DFT results

Q: What does GGA-PBEsol give for ScMgHfNb<sub>2</sub>Al<sub>5</sub> in R-3m?
A: The volume of the conventional unit cell (hexagonal axes, 60 atoms) is 1045 Å³.

Q: What does r2SCAN+rVV10 give for CuInSn<sub>2</sub>SiN<sub>4</sub> in P2<sub>1</sub>/c?
A: The unit cell volume (36 atoms) is 509.8 Å³.